Calculated properties

CuBr3 in P-1
functional: r2SCAN+rVV10
abs. cross section per particle volume (small sphere in water, 400–700 nm): 21 μm²/μm³
abs. cross section per particle volume (small sphere in water, 700–1350 nm): 7.6 μm²/μm³

Al2 C1 S1 in #166, scheme: MBD-FI, parts: layers
functional: HSE06+MBD-FI (on r2SCAN+rVV10's structures)
exfoliation energy at the HSE06+MBD-FI level: 12.2 meV/Å²

As1 Rh1 Sb1 in #14
functional: G0W0 from r2SCAN (with r2SCAN's spin-orbit coupling added)
calculated direct QP gap (G₀W₀+SOC): 0.82 eV
smallest vertical gap minus band gap by single-shot GW including spin-orbit effects: 0.08 eV

In2Te5(I) in Cc
functional: HSE06+D3(BJ)
calculated smallest direct gap: 1.523 eV
hole effective mass (harmonic mean over directions): 0.335 m_e

Ag1 Au2 Cu1 in #123
functional: r2SCAN meta-GGA
⟨ε$_{2}$^inter⟩ (800–2500 nm): 15

B20 manganese monosilicide
functional: HSE06 hybrid DFT
density of states N(E) averaged over approximately E$_{F}$ ± 0.2 eV: 0.323 states/eV per atom
near-E$_{F}$ spin polarization: -24.66 %
largest atomic spin magnetic moment: 3.018 μ_B
expt.: ordered moment = 0.4 μB (B20, for Mn, approximate, helical ordered state)

Ga5 In3 S3 Se5 in #156, +1.5% biaxial strain in the (0001) plane
functional: r2SCAN+D3(BJ)
hole effective mass (harmonic mean over directions): 0.336 m_e
elastic strain energy: 3.742 meV atom⁻¹
mean in-plane normal stress in the tension-positive convention: 1.629 GPa

Cl3 H12 N5 O1 Os1 in #107
functional: r2SCAN+rVV10
remark: has imaginary modes; without LO-TO splitting
top zone-centre optical mode: 3515 cm^-1